crystal; space group; system; theory; remark; result; measured
Hg3Cd3MgS7; Cm; Au incorporated on the Hg sublattice (AuHg) (site 3 of 3), 16.7% Au; PBEsol+D3(BJ); -; calculated gap between filled and empty levels 0.000 eV; -
Fe6InGe; P4/mmm; -; PET-OMat-S (machine-learned potential); -; volume 12.9 Å³ per atom; -
K3Tl(IO3)6; P-1; -; DFT (r2SCAN); -; "energy above hull 0.0 meV/atom; cohesive energy 3.00 eV/atom; density 4.77 g/cm³; formation energy with spin-orbit coupling -0.718 eV/atom"; -
BeCdSi2As4; I-4; -2.25% uniaxial strain along [001], other dimensions held; hybrid DFT (HSE06); -; "calculated smallest direct gap 1.800 eV; energy relative to the unstrained cell 4.121 meV/atom; uniaxial stress, positive in tension -2.769 GPa"; -
Sn5CaTe6; C2/m; -; r²SCAN+rVV10 shifted to the HSE06 gap; -; "refractive index at 589 nm (at 31° from a) 3.96; refractive index at 589 nm (at 51° from c) 5.01; refractive index at 589 nm (along b) 5.35"; -
MoLi6N4; P42/nmc; -; DFT (r2SCAN); -; "highest phonon frequency 889 cm-1; mean phonon frequency 442 cm-1; Debye temperature of the mean phonon frequency 848 K; widest phonon gap 87 cm-1; zero point energy 82.2 meV/atom; isochoric specific heat at 298 K 0.977 J/(g K)"; -
Pt2Rh2Re; I4/mmm; -; DFT (r2SCAN); -; "density 17.90 g/cm³; energy above competing phases 18 meV/atom; cohesive energy 6.08 eV/atom; states at Fermi level 0.96 per eV per atom"; -
A15 trimolybdenum silicide; Pm-3n; -; revPBE; -; energy of formation -0.31 eV per atom; formation enthalpy = -125.2 kJ/mol (single crystal, 298 K)
La2S2Se; R-3m; -; rev-vdW-DF2; -; volume 30.4 Å³ per atom; -
Sn2CoLa8; C2/m; -; DFT (r2SCAN); -; bulk modulus 43 GPa; -
β-Si3N4; P63/m; Si on N's site next to Si on N's site; DFT (r2SCAN); -; "binding energy (positive if they attract) (Si_N(+1) + Si_N(+1) → Si_N–Si_N(+2)) -0.24 eV; binding energy (positive if they attract) (Si_N(-1) + Si_N(+1) → Si_N–Si_N(0)) 3.85 eV; binding energy (positive if they attract) (Si_N(-1) + Si_N(-1) → Si_N–Si_N(-2)) 0.36 eV"; -
PtErSb(100) surface; F-43m; half a plane of Pt termination above ErSb, from the bulk band edges; hybrid DFT (HSE06); 4f levels left out; surface electron affinity 3.26 eV; -
SrSn2P2; R-3m; -; r²SCAN+rVV10; -; "states at the Fermi level per eV per atom of its element (Sr 4d) 0.022; states at the Fermi level per eV per atom of its element (Sn 5s) 0.011; states at the Fermi level per eV per atom of its element (Sn 5p) 0.015; states at the Fermi level per eV per atom of its element (P 3p) 0.019"; -
YKHP3O10; P-1; holes in the valence band; HSE06 + SOC; The holes are so heavy that they may hop rather than move in bands, which the calculation assumes; "Seebeck coefficient at 300 K (doping 1e+18 per cm³) 685 μV/K; Seebeck coefficient at 300 K (doping 1e+19 per cm³) 487 μV/K; Seebeck coefficient at 300 K (doping 1e+20 per cm³) 290 μV/K; Seebeck coefficient at 300 K (doping 1e+21 per cm³) 103 μV/K"; -
CaAc2ZrO6; P21/c; -; DFT (r2SCAN); -; "field gradient Vzz (Zr) 2.31 ×10²¹ V/m²; field gradient's asymmetry (Zr) 0.90; quadrupole coupling size (Zr) 9.81 MHz; highest NQR line (Zr) 2.64 MHz"; -
AlGaZnO4; Imma; Si incorporated on the Al sublattice (SiAl); r²SCAN with HSE06 band edges; -; "transition level above valence band (+1/0) 5.05 eV; transition level below conduction band (+1/0) 0.05 eV"; -
LiIn2AsS2; I-4m2; -; TPSSh; -; "onset of strong absorption (10 per μm) 2.699 eV; reflectance at 589 nm 22.80 %; refractive index at 589 nm 2.810; extinction coefficient at 589 nm 0.208; refractive index at 193 nm 2.121; extinction coefficient at 193 nm 2.299"; -
SnS2/HfNCl van der Waals heterostructure; -; -; HSE06 with r²SCAN's spin-orbit shift; -; "calculated lower sheet's gap 3.37 eV; calculated upper sheet's gap 2.46 eV"; -
Al2BiSbO8; Cmmm; -; DFT (LDA); -; lowest optical phonon at the zone centre (negative if imaginary) 99.39 cm⁻¹; -
orthorhombic perovskite VScO3; -; -; r²SCAN+U; -; "highest phonon frequency 723 cm-1; highest longitudinal phonon frequency at gamma 712 cm-1; mean phonon frequency 375 cm-1; Debye temperature of the mean phonon frequency 719 K; widest phonon gap 0 cm-1; zero point energy 69.7 meV/atom"; -
amorphous Al75Si25 oxynitride with 11% N; -; -; r²SCAN+rVV10; a learned potential made the glass; "density 3.039 g/cm³; Young's modulus 156.400 GPa; mean coordination of the cations 4.427; mean bond length 1.786 Å; formation energy -2.910 eV/atom"; -
barium copper tin sulfide; P3121; Cu-on-Sn antisite (CuSn), in the growth that favours it most; r²SCAN with HSE06 band edges; -; "formation energy with Fermi level at valence band top (charge -2) 2.68 eV; formation energy with Fermi level at valence band top (charge -3) 4.58 eV"; -
Pd3CaO4; Pm-3n; -; DFT (r2SCAN); -; "plasma frequency 1.03 eV; rms Fermi velocity 1.91 ×10⁵ m/s; resistivity times mean free path 103 ×10⁻¹⁶ Ω m²"; -
AgNb3O8; Cm; -; r²SCAN + SOC; -; "valence spin splitting 36 meV; conduction spin splitting 0.00 meV; conduction spin splitting coefficient α 0.05 eV Å"; -
cuprous azide; I41/amd; -; r²SCAN+rVV10; -; "density 3.85 g/cm³; energy above competing phases 598 meV/atom; cohesive energy 4.07 eV/atom"; CuN3 (I41/a): density = 3.34 g/cm³ (X-ray)
La2TeS2; P-3m1; -; r²SCAN+rVV10; -; "highest phonon frequency 300 cm-1; highest longitudinal phonon frequency at gamma 300 cm-1; mean phonon frequency 152 cm-1; Debye temperature of the mean phonon frequency 291 K; widest phonon gap 37 cm-1; zero point energy 28.2 meV/atom"; -
Al7Mg4Ge; C2; middle pair; DFT (r2SCAN); -; density of states within about 0.4 eV of the Fermi level 0.404 states/eV per atom; -
Cu2BiNaF8; I422; -; DFT (r2SCAN); -; "nearest neighbours (Cu–F) 1.89 Å; nearest neighbours (Bi–F) 2.36 Å; nearest neighbours (Na–F) 2.40 Å"; -
V2Ga5 on AlGaN2(0001); -; -; r²SCAN with HSE06 band edges; this method failed its lab check; "electron barrier 2.24 eV; hole barrier 1.95 eV"; -
Zr3CoGe2; Pnma; -; DFT (r2SCAN); -; "mean Bader basin volume (Zr) 15.8 Å³; mean Bader basin volume (Co) 16.3 Å³; mean Bader basin volume (Ge) 23.2 Å³"; -
Al4Au3IrY2; P-4m2; -; DFT (r2SCAN); -; "elastic constant (C11) 163 GPa; elastic constant (C12) 72.3 GPa; elastic constant (C13) 107 GPa; elastic constant (C33) 175 GPa; elastic constant (C44) 55.3 GPa; elastic constant (C66) 25.6 GPa"; -
In3ZnBa2; Cm; -; DFT (r2SCAN); metallic, and in good metals electrons carry most of the heat; "electronic thermal conductivity by Wiedemann Franz at 300 K 12 W/(m K); bulk over shear modulus 1.49; longitudinal sound speed 3.23 km/s; transverse sound speed 1.92 km/s; mean sound speed 2.13 km/s; Debye temperature 202 K; minimum lattice thermal conductivity 0.40 W/(m K)"; -